DFT results

| crystal | symmetry | method | result |
|---|---|---|---|
| Ga4Zn3NiLa2 | P-4m2 | DFT-r2SCAN | resistivity × MFP, worst axis 21.9 ×10⁻¹⁶ Ω m² |
| Ti3Te4 | P6_3/m | r2SCAN+rVV10 | resistivity × MFP, worst axis 119 ×10⁻¹⁶ Ω m²; degree of transport spin polarisation -7 % |